Simulation summary

| crystal | space group | case | functional | remark | result |
|---|---|---|---|---|---|
| BiSnBS4 | P21 | electrons | r²SCAN + spin-orbit coupling | - | Seebeck coefficient S at T = 900 K and doping concentration 1e+18 cm⁻³ -771 μV K⁻¹; Seebeck coefficient S at T = 900 K and doping concentration 1e+19 cm⁻³ -577 μV K⁻¹; Seebeck coefficient S at T = 900 K and doping concentration 1e+20 cm⁻³ -379 μV K⁻¹; Seebeck coefficient S at T = 900 K and doping concentration 1e+21 cm⁻³ -182 μV K⁻¹ |
| Ta2Ca3O8 | C2/c, no. 15 | p-type transport | r²SCAN + spin-orbit coupling | - | Seebeck coefficient S at T = 900 K and doping concentration 1e+18 cm⁻³ 774 μV K⁻¹; Seebeck coefficient S at T = 900 K and doping concentration 1e+19 cm⁻³ 575 μV K⁻¹; Seebeck coefficient S at T = 900 K and doping concentration 1e+20 cm⁻³ 376 μV K⁻¹; Seebeck coefficient S at T = 900 K and doping concentration 1e+21 cm⁻³ 171 μV K⁻¹ |
| CdP2 | I4122, no. 98 | p-type transport | HSE06 + spin-orbit coupling | - | Seebeck coefficient S at T = 900 K and doping concentration 1e+18 cm⁻³ 632 μV K⁻¹; Seebeck coefficient S at T = 900 K and doping concentration 1e+19 cm⁻³ 435 μV K⁻¹; Seebeck coefficient S at T = 900 K and doping concentration 1e+20 cm⁻³ 242 μV K⁻¹; Seebeck coefficient S at T = 900 K and doping concentration 1e+21 cm⁻³ 86 μV K⁻¹ |
| Ga4GeSb2Se | I-42m | electrons | HSE06 + spin-orbit coupling | - | Seebeck coefficient S at T = 900 K and doping concentration 1e+18 cm⁻³ -362 μV K⁻¹; Seebeck coefficient S at T = 900 K and doping concentration 1e+19 cm⁻³ -286 μV K⁻¹; Seebeck coefficient S at T = 900 K and doping concentration 1e+20 cm⁻³ -131 μV K⁻¹ |
| La3Ge3Cl2 | C2/m, no. 12 | negative charge carriers (e⁻) | r²SCAN + spin-orbit coupling | The undoped crystal's own electrons and holes change the coefficient by 10 μV/K or more up to 10²¹ per cm³ at 300 K, up to 10²¹ at 600 K and up to 10²¹ at 900 K, and the second set's often at heavier doping and lower temperature too. Those values hang on the overlap, and on giving electrons and holes the same relaxation time. r2SCAN can close a real gap. HSE06 gives these bands no gap | Seebeck coefficient S at T = 900 K and doping concentration 1e+18 cm⁻³ -32 μV K⁻¹; Seebeck coefficient S at T = 900 K and doping concentration 1e+19 cm⁻³ -32 μV K⁻¹; Seebeck coefficient S at T = 900 K and doping concentration 1e+20 cm⁻³ -31 μV K⁻¹; Seebeck coefficient S at T = 900 K and doping concentration 1e+21 cm⁻³ -26 μV K⁻¹ |
| Zn3ScP3 | P63/mmc, no. 194 | negative charge carriers (e⁻) | r²SCAN + spin-orbit coupling | The undoped crystal's own electrons and holes change the coefficient by 10 μV/K or more up to 10¹⁸ per cm³ at 300 K, up to 10¹⁹ at 600 K and up to 10²⁰ at 900 K, and the second set's often at heavier doping and lower temperature too. Those values, of which some even have their sign reversed, hang on the gap, and on giving electrons and holes the same relaxation time. r2SCAN usually makes a gap too narrow | Seebeck coefficient S at T = 900 K and doping concentration 1e+20 cm⁻³ -262 μV K⁻¹; Seebeck coefficient S at T = 900 K and doping concentration 1e+21 cm⁻³ -148 μV K⁻¹ |
| ordered AgGaTe1.5S0.5 | C2, no. 5 | negative charge carriers (e⁻) | HSE06 + spin-orbit coupling | - | Seebeck coefficient S at T = 900 K and doping concentration 1e+18 cm⁻³ -385 μV K⁻¹; Seebeck coefficient S at T = 900 K and doping concentration 1e+19 cm⁻³ -201 μV K⁻¹; Seebeck coefficient S at T = 900 K and doping concentration 1e+20 cm⁻³ -93 μV K⁻¹ |
| ordered PtSe0.5S0.5 | P-4m2, no. 115 | negative charge carriers (e⁻) | HSE06 + spin-orbit coupling | - | Seebeck coefficient S at T = 900 K and doping concentration 1e+18 cm⁻³ -688 μV K⁻¹; Seebeck coefficient S at T = 900 K and doping concentration 1e+19 cm⁻³ -492 μV K⁻¹; Seebeck coefficient S at T = 900 K and doping concentration 1e+20 cm⁻³ -296 μV K⁻¹; Seebeck coefficient S at T = 900 K and doping concentration 1e+21 cm⁻³ -124 μV K⁻¹ |
| GeOF2 | Pnna, no. 52 | negative charge carriers (e⁻) | HSE06 + spin-orbit coupling | - | Seebeck coefficient S at T = 900 K and doping concentration 1e+18 cm⁻³ -574 μV K⁻¹; Seebeck coefficient S at T = 900 K and doping concentration 1e+19 cm⁻³ -377 μV K⁻¹; Seebeck coefficient S at T = 900 K and doping concentration 1e+20 cm⁻³ -189 μV K⁻¹ |
| CaWO4 | I41/a | holes | HSE06 + spin-orbit coupling | - | Seebeck coefficient S at T = 900 K and doping concentration 1e+18 cm⁻³ 849 μV K⁻¹; Seebeck coefficient S at T = 900 K and doping concentration 1e+19 cm⁻³ 650 μV K⁻¹; Seebeck coefficient S at T = 900 K and doping concentration 1e+20 cm⁻³ 452 μV K⁻¹; Seebeck coefficient S at T = 900 K and doping concentration 1e+21 cm⁻³ 256 μV K⁻¹ |
| BiSbTe2S | R3m, no. 160 | p-type transport | r²SCAN + spin-orbit coupling | The undoped crystal's own electrons and holes change the coefficient by 10 μV/K or more up to 10¹⁸ per cm³ at 300 K, up to 10¹⁹ at 600 K and up to 10²⁰ at 900 K, and the second set's often at heavier doping and lower temperature too. Those values hang on the gap, and on giving electrons and holes the same relaxation time. r2SCAN usually makes a gap too narrow. HSE06 gives these bands a gap of 0.05 eV | Seebeck coefficient S at T = 900 K and doping concentration 1e+19 cm⁻³ 86 μV K⁻¹; Seebeck coefficient S at T = 900 K and doping concentration 1e+20 cm⁻³ 258 μV K⁻¹; Seebeck coefficient S at T = 900 K and doping concentration 1e+21 cm⁻³ 132 μV K⁻¹ |
| Pd2Ni2TiHf2As4 | Pm, no. 6 | p-type transport | HSE06 + spin-orbit coupling | - | Seebeck coefficient S at T = 900 K and doping concentration 1e+18 cm⁻³ -3 μV K⁻¹; Seebeck coefficient S at T = 900 K and doping concentration 1e+19 cm⁻³ -2 μV K⁻¹; Seebeck coefficient S at T = 900 K and doping concentration 1e+20 cm⁻³ 7 μV K⁻¹; Seebeck coefficient S at T = 900 K and doping concentration 1e+21 cm⁻³ 44 μV K⁻¹ |
| Li2Sb | P-62c, no. 190 | negative charge carriers (e⁻) | r²SCAN + spin-orbit coupling | The undoped crystal's own electrons and holes change the coefficient by 10 μV/K or more up to 10²¹ per cm³ at 300 K, up to 10²⁰ at 600 K and up to 10²⁰ at 900 K, and the second set's often at heavier doping and lower temperature too. Those values, of which some even have their sign reversed, hang on the overlap, and on giving electrons and holes the same relaxation time. r2SCAN can close a real gap. HSE06 gives these bands no gap | Seebeck coefficient S at T = 900 K and doping concentration 1e+18 cm⁻³ -11 μV K⁻¹; Seebeck coefficient S at T = 900 K and doping concentration 1e+19 cm⁻³ -12 μV K⁻¹; Seebeck coefficient S at T = 900 K and doping concentration 1e+20 cm⁻³ -13 μV K⁻¹; Seebeck coefficient S at T = 900 K and doping concentration 1e+21 cm⁻³ -38 μV K⁻¹ |
| Pt2Nd2O7 | Fd-3m, no. 227 | p-type transport | DFT-HSE06 | - | Seebeck coefficient S at T = 900 K and doping concentration 1e+18 cm⁻³ 804 μV K⁻¹; Seebeck coefficient S at T = 900 K and doping concentration 1e+19 cm⁻³ 606 μV K⁻¹; Seebeck coefficient S at T = 900 K and doping concentration 1e+20 cm⁻³ 408 μV K⁻¹; Seebeck coefficient S at T = 900 K and doping concentration 1e+21 cm⁻³ 210 μV K⁻¹ |
| Nb2TiO7 | Cm, no. 8 | p-type transport | r²SCAN + spin-orbit coupling | The holes are so heavy that they may hop rather than move in bands, which the calculation assumes | Seebeck coefficient S at T = 900 K and doping concentration 1e+18 cm⁻³ 769 μV K⁻¹; Seebeck coefficient S at T = 900 K and doping concentration 1e+19 cm⁻³ 570 μV K⁻¹; Seebeck coefficient S at T = 900 K and doping concentration 1e+20 cm⁻³ 372 μV K⁻¹; Seebeck coefficient S at T = 900 K and doping concentration 1e+21 cm⁻³ 170 μV K⁻¹ |
| dipotassium rhodizonate (KC3O3) | - | negative charge carriers (e⁻) | r²SCAN + spin-orbit coupling | The undoped crystal's own electrons and holes change the coefficient by 10 μV/K or more up to 10¹⁸ per cm³ at 900 K, and the second set's often at heavier doping and lower temperature too. Those values hang on the gap, and on giving electrons and holes the same relaxation time. r2SCAN usually makes a gap too narrow. HSE06 gives these bands a gap of 1.79 eV | Seebeck coefficient S at T = 900 K and doping concentration 1e+18 cm⁻³ -607 μV K⁻¹; Seebeck coefficient S at T = 900 K and doping concentration 1e+19 cm⁻³ -602 μV K⁻¹; Seebeck coefficient S at T = 900 K and doping concentration 1e+20 cm⁻³ -407 μV K⁻¹; Seebeck coefficient S at T = 900 K and doping concentration 1e+21 cm⁻³ -208 μV K⁻¹ |
| La2O2(O2) | C2/m | electrons | r²SCAN + spin-orbit coupling | - | Seebeck coefficient S at T = 900 K and doping concentration 1e+18 cm⁻³ -782 μV K⁻¹; Seebeck coefficient S at T = 900 K and doping concentration 1e+19 cm⁻³ -584 μV K⁻¹; Seebeck coefficient S at T = 900 K and doping concentration 1e+20 cm⁻³ -387 μV K⁻¹; Seebeck coefficient S at T = 900 K and doping concentration 1e+21 cm⁻³ -196 μV K⁻¹ |
| SnSr2S3 | Immm, no. 71 | negative charge carriers (e⁻) | r²SCAN + spin-orbit coupling | - | Seebeck coefficient S at T = 900 K and doping concentration 1e+18 cm⁻³ -671 μV K⁻¹; Seebeck coefficient S at T = 900 K and doping concentration 1e+19 cm⁻³ -472 μV K⁻¹; Seebeck coefficient S at T = 900 K and doping concentration 1e+20 cm⁻³ -277 μV K⁻¹; Seebeck coefficient S at T = 900 K and doping concentration 1e+21 cm⁻³ -93 μV K⁻¹ |
| ReBa2LiN4 | P21/m, no. 11 | negative charge carriers (e⁻) | HSE06 + spin-orbit coupling | - | Seebeck coefficient S at T = 900 K and doping concentration 1e+18 cm⁻³ -618 μV K⁻¹; Seebeck coefficient S at T = 900 K and doping concentration 1e+19 cm⁻³ -420 μV K⁻¹; Seebeck coefficient S at T = 900 K and doping concentration 1e+20 cm⁻³ -226 μV K⁻¹; Seebeck coefficient S at T = 900 K and doping concentration 1e+21 cm⁻³ -67 μV K⁻¹ |
| Pb6Se5 | C2/m, no. 12 | negative charge carriers (e⁻) | HSE06 + spin-orbit coupling | - | Seebeck coefficient S at T = 900 K and doping concentration 1e+18 cm⁻³ -10 μV K⁻¹; Seebeck coefficient S at T = 900 K and doping concentration 1e+19 cm⁻³ -11 μV K⁻¹; Seebeck coefficient S at T = 900 K and doping concentration 1e+20 cm⁻³ -18 μV K⁻¹; Seebeck coefficient S at T = 900 K and doping concentration 1e+21 cm⁻³ -47 μV K⁻¹ |
| Zn4OS3 | P-43m, no. 215 | negative charge carriers (e⁻) | HSE06 + spin-orbit coupling | - | Seebeck coefficient S at T = 900 K and doping concentration 1e+18 cm⁻³ -447 μV K⁻¹; Seebeck coefficient S at T = 900 K and doping concentration 1e+19 cm⁻³ -254 μV K⁻¹; Seebeck coefficient S at T = 900 K and doping concentration 1e+20 cm⁻³ -99 μV K⁻¹ |
| vacancy-ordered double perovskite PtCs2Cl6 | - | p-type transport | HSE06 + spin-orbit coupling | The holes are so heavy that they may hop rather than move in bands, which the calculation assumes | Seebeck coefficient S at T = 900 K and doping concentration 1e+18 cm⁻³ 801 μV K⁻¹; Seebeck coefficient S at T = 900 K and doping concentration 1e+19 cm⁻³ 603 μV K⁻¹; Seebeck coefficient S at T = 900 K and doping concentration 1e+20 cm⁻³ 404 μV K⁻¹; Seebeck coefficient S at T = 900 K and doping concentration 1e+21 cm⁻³ 204 μV K⁻¹ |
| Zn2MgP2 | P-3m1, no. 164 | p-type transport | r²SCAN + spin-orbit coupling | The undoped crystal's own electrons and holes change the coefficient by 10 μV/K or more up to 10¹⁸ per cm³ at 900 K, and the second set's often at heavier doping and lower temperature too. Those values hang on the gap, and on giving electrons and holes the same relaxation time. r2SCAN usually makes a gap too narrow. HSE06 gives these bands a gap of 1.22 eV | Seebeck coefficient S at T = 900 K and doping concentration 1e+18 cm⁻³ 251 μV K⁻¹; Seebeck coefficient S at T = 900 K and doping concentration 1e+19 cm⁻³ 490 μV K⁻¹; Seebeck coefficient S at T = 900 K and doping concentration 1e+20 cm⁻³ 302 μV K⁻¹; Seebeck coefficient S at T = 900 K and doping concentration 1e+21 cm⁻³ 124 μV K⁻¹ |
| Al2Mg2Te2S3 | P-3m1, no. 164 | negative charge carriers (e⁻) | HSE06 + spin-orbit coupling | - | Seebeck coefficient S at T = 900 K and doping concentration 1e+18 cm⁻³ -659 μV K⁻¹; Seebeck coefficient S at T = 900 K and doping concentration 1e+19 cm⁻³ -461 μV K⁻¹; Seebeck coefficient S at T = 900 K and doping concentration 1e+20 cm⁻³ -267 μV K⁻¹; Seebeck coefficient S at T = 900 K and doping concentration 1e+21 cm⁻³ -105 μV K⁻¹ |